Calculations on NaCl-type holmium polonide with r²SCAN+rVV10 yield a nearest neighbours (Ho–Po) of 3.12 Å. Calculations on silver bismuth sulphide (AgBiS2) (R-3m) with HSE06 + SOC yield a undoped Seebeck coefficient with scattering by density of states (600 K) of -364 μV/K and a undoped Seebeck coefficient with scattering by density of states (900 K) of -244 μV/K. With HSE06 + SOC, we obtain for free carriers (electrons) in BiLaS3 (P21/m) a Seebeck coefficient at 300 K (doping 1e+18 per cm³) of -418 μV/K, a Seebeck coefficient at 300 K (doping 1e+19 per cm³) of -228 μV/K, a Seebeck coefficient at 300 K (doping 1e+20 per cm³) of -87 μV/K and a Seebeck coefficient at 300 K (doping 1e+21 per cm³) of -17 μV/K. With DFT (PBEsol), we obtain for AuK4ICl2 (P2/m) a static dielectric constant of 6. Calculations on TaBaSbO6 (P-31c) (at a temperature of 600 K) with r2SCAN meta-GGA yield a median speed (heat carriers along the worst direction) of 1.6 km/s and a median lifetime (heat carriers along the worst direction) of 5.4 ps. Calculations on Sr3NiN3 (Cmcm) with MACE-MPA-0 (machine-learned potential) yield a bulk modulus of 60 GPa. Calculations on LiScI4 (C2/m) with r²SCAN+rVV10 shifted to the HSE06 gap yield a refractive index at long wavelengths of 2.18, an electronic permittivity of 4.74, a refractive index at 589 nm of 2.32, a birefringence at long wavelengths of 0.121, a birefringence at 589 nm of 0.177 and an onset of direct absorption at 1 per μm of 2.57 eV. Calculations on VSbO5 (P-1) with r2SCAN meta-GGA yield a bulk modulus of 61 GPa. With r2SCAN meta-GGA, we obtain for the (010) surface plane of MoSmO4F (P21/c) (terminated by O over O) (remark: 4f levels left out) a filled surface states above valence top of 0.20 eV and a tensile surface stress averaged over directions of 0.6 N/m. Calculations on Zr3OsCu (Cmcm) with r2SCAN meta-GGA yield a reflectance (450 nm) of 51 %, a reflectance (550 nm) of 55 %, a reflectance (633 nm) of 57 % and a reflectance (650 nm) of 57 %. With r2SCAN meta-GGA, we obtain for CsHB2P2O9 (P21/c) an electron effective mass of 0.53 m_e. With r2SCAN meta-GGA, we obtain for barium indium oxide (Ba2In2O5) (C2/c) a nearest neighbours (In–O) of 2.08 Å and a nearest neighbours (Ba–O) of 2.65 Å.